Q: What does DFT (r2SCAN) give for Ca2ZnAs2 [Ibam]?
A: The electric field gradient V_zz at Ca is -1.04 ×10²¹ V/m², the asymmetry parameter of the electric field gradient at Ca is 0.02, the Ca quadrupolar coupling constant C_Q (absolute value) is 1.03 MHz, the frequency of the uppermost Ca NQR line is 0.221 MHz, the electric field gradient V_zz at Zn is 1.01 ×10²¹ V/m² and the asymmetry parameter of the electric field gradient at Zn is 0.55.

Q: What does r2SCAN+rVV10 give for AgPaCl6 [C2/m]?
A: The electric field gradient V_zz at Ag is 3.83 ×10²¹ V/m², the asymmetry parameter of the electric field gradient at Ag is 0.42, the electric field gradient V_zz at Pa is 6.51 ×10²¹ V/m² and the asymmetry parameter of the electric field gradient at Pa is 0.66.

Task: estimate the DFT (r2SCAN) result for Ti2AgGa [P4/mmm].
Answer: electric field gradient V_zz at Ti 1.69 ×10²¹ V/m², asymmetry parameter of the electric field gradient at Ti 0.15, Ti quadrupolar coupling constant C_Q (absolute value) 10.1 MHz, frequency of the uppermost Ti NQR line 2.16 MHz, electric field gradient V_zz at Ag -5.32 ×10²¹ V/m² and asymmetry parameter of the electric field gradient at Ag 0.05

Q: What does r2SCAN+U give for NaCeTi2O6 [Pmn21]?
A: The electric field gradient V_zz at Na is -0.61 ×10²¹ V/m², the asymmetry parameter of the electric field gradient at Na is 0.51, the Na quadrupolar coupling constant C_Q (absolute value) is 1.53 MHz, the frequency of the uppermost Na NQR line is 0.800 MHz, the electric field gradient V_zz at Ti is -0.41 ×10²¹ V/m² and the asymmetry parameter of the electric field gradient at Ti is 0.72.

Q: What does DFT (r2SCAN) give for BaAu2Ge [I-4m2]?
A: The electric field gradient V_zz at Ba is -2.99 ×10²¹ V/m², the asymmetry parameter of the electric field gradient at Ba is 0.00, the Ba quadrupolar coupling constant C_Q (absolute value) is 17.1 MHz, the frequency of the uppermost Ba NQR line is 8.53 MHz and the asymmetry parameter of the electric field gradient at Ge is 0.00.

Q: What does DFT (r2SCAN) give for Sr2Ru7O18 [P-1]?
A: The electric field gradient V_zz at Sr is 4.50 ×10²¹ V/m², the asymmetry parameter of the electric field gradient at Sr is 0.99, the Sr quadrupolar coupling constant C_Q (absolute value) is 33.2 MHz and the frequency of the uppermost Sr NQR line is 5.06 MHz.

Q: What does DFT (r2SCAN) give for YIn [Cmcm]?
A: The electric field gradient V_zz at Y is 1.64 ×10²¹ V/m², the asymmetry parameter of the electric field gradient at Y is 0.15, the electric field gradient V_zz at In is -6.23 ×10²¹ V/m², the asymmetry parameter of the electric field gradient at In is 0.89, the In quadrupolar coupling constant C_Q (absolute value) is 116 MHz and the frequency of the uppermost In NQR line is 18.1 MHz.

Task: estimate the DFT (r2SCAN) result for K2Mg2Ge2O7 [P-31m].
Answer: electric field gradient V_zz at K -4.68 ×10²¹ V/m², asymmetry parameter of the electric field gradient at K 0.00, K quadrupolar coupling constant C_Q (absolute value) 6.83 MHz, frequency of the uppermost K NQR line 3.41 MHz, electric field gradient V_zz at Mg 0.09 ×10²¹ V/m² and asymmetry parameter of the electric field gradient at Mg 0.00

Q: What does r2SCAN+U give for SrFeAlO4 [I-4]?
A: The electric field gradient V_zz at Sr is 6.12 ×10²¹ V/m², the asymmetry parameter of the electric field gradient at Sr is 0.01, the Sr quadrupolar coupling constant C_Q (absolute value) is 45.1 MHz, the frequency of the uppermost Sr NQR line is 7.52 MHz, the electric field gradient V_zz at Fe is 6.28 ×10²¹ V/m² and the asymmetry parameter of the electric field gradient at Fe is 0.01.

Q: What does DFT (r2SCAN) give for Mg4SnBi [C2/c]?
A: The electric field gradient V_zz at Sn is -4.47 ×10²¹ V/m², the asymmetry parameter of the electric field gradient at Sn is 0.09, the electric field gradient V_zz at Bi is -13.4 ×10²¹ V/m², the asymmetry parameter of the electric field gradient at Bi is 0.77, the Bi quadrupolar coupling constant C_Q (absolute value) is 137 MHz and the frequency of the uppermost Bi NQR line is 21.6 MHz.

Q: What does DFT (r2SCAN) give for Ta2SiC [P6_3/mmc]?
A: The electric field gradient V_zz at C is -0.06 ×10²¹ V/m² and the asymmetry parameter of the electric field gradient at C is 0.00.

Task: estimate the DFT (r2SCAN) result for CaNi4Si2 [I4/mcm].
Answer: electric field gradient V_zz at Ca 5.79 ×10²¹ V/m², asymmetry parameter of the electric field gradient at Ca 0.00, Ca quadrupolar coupling constant C_Q (absolute value) 5.72 MHz, frequency of the uppermost Ca NQR line 1.22 MHz, electric field gradient V_zz at Ni -4.08 ×10²¹ V/m² and asymmetry parameter of the electric field gradient at Ni 0.15

Q: What does DFT (r2SCAN) give for Sc2HfZrN4 [P2/m]?
A: The electric field gradient V_zz at Hf is -1.08 ×10²¹ V/m², the asymmetry parameter of the electric field gradient at Hf is 0.92, the Hf quadrupolar coupling constant C_Q (absolute value) is 88.0 MHz, the frequency of the uppermost Hf NQR line is 17.1 MHz, the electric field gradient V_zz at Zr is -0.45 ×10²¹ V/m² and the asymmetry parameter of the electric field gradient at Zr is 0.36.

Task: estimate the DFT (r2SCAN) result for Ag3CuSe2 [I4_132].
Answer: electric field gradient V_zz at Ag 3.75 ×10²¹ V/m², asymmetry parameter of the electric field gradient at Ag 0.74, electric field gradient V_zz at Cu -6.96 ×10²¹ V/m², asymmetry parameter of the electric field gradient at Cu 0.00, Cu quadrupolar coupling constant C_Q (absolute value) 37.0 MHz and frequency of the uppermost Cu NQR line 18.5 MHz

Q: What does r2SCAN+rVV10 give for AgCN4H4 [P-1]?
A: The electric field gradient V_zz at Ag is -14.8 ×10²¹ V/m², the asymmetry parameter of the electric field gradient at Ag is 0.59, the electric field gradient V_zz at C is 2.50 ×10²¹ V/m² and the asymmetry parameter of the electric field gradient at C is 0.37.

Task: estimate the DFT (r2SCAN) result for ScCu4Zn8 [I4/mmm].
Answer: electric field gradient V_zz at Sc 0.98 ×10²¹ V/m², asymmetry parameter of the electric field gradient at Sc 0.00, Sc quadrupolar coupling constant C_Q (absolute value) 5.19 MHz, frequency of the uppermost Sc NQR line 1.11 MHz, electric field gradient V_zz at Cu -2.17 ×10²¹ V/m² and asymmetry parameter of the electric field gradient at Cu 0.81